DFT results

formula  symmetry  case  method  remark  result
Cu(111) coating on rock salt-type LiCl(001)  -  -  r²SCAN+rVV10  this method failed a lab check: a work of adhesion's change between two substrates  work of separation 0.37 J/m²; work of adhesion (at most twice the metal's surface energy) 0.37 J/m²; contact angle 143 degrees
ZnMg2O3  Cc, No. 9  T/K = 600  DFT-r2SCAN  -  lattice thermal conductivity 12 W/(m K); isotopically pure lattice thermal conductivity 13 W/(m K); lattice thermal conductivity in 100 nm grains 8.3 W/(m K); lattice thermal diffusivity 3.9 mm²/s; isochoric heat capacity 3.24 MJ/(m³ K); heat capacity weighted anharmonic linewidth percent of frequency 1.7
C5H12Cl2N2Pd  P212121, No. 19  at p = 1.5 GPa  r²SCAN+rVV10  doubtful  hole mass (harmonic mean over directions) 4.555 m_e
Mg2CaN2  P-3m1, No. 164  -  DFT-HSE06  -  electronic permittivity 4.93; refractive index 2.22; birefringence 0.090; reflectance below the gap 0.144; electronic polarisability 8.85 Å³ per formula unit
GaNaCl3Br  Cm, No. 8  under uniaxial strain of -3.6% in the [010] direction  GLLB-SC  -  computed band gap 6.61 eV
BeZn3Se4  P-43m, No. 215  -  Slack's formula on r²SCAN's elastic constants  -  lattice thermal conductivity at 300 K by Slack's formula 5.1 W/(m K)
ordered Sr0.5Ca0.5PdSn2  Amm2, No. 38  -  DFT-r2SCAN  -  shear modulus 24.6 GPa; Young's modulus 64.7 GPa; Poisson ratio 0.32; density 6.97 g/cm³; hydrostatic bulk modulus 55.5 GPa; universal anisotropy index 1.3
VGdB4  Pbam, No. 55  -  DFT-r2SCAN  -  resistivity times mean free path along worst axis 60.7 ×10⁻¹⁶ Ω m²; spin polarisation of current 9 %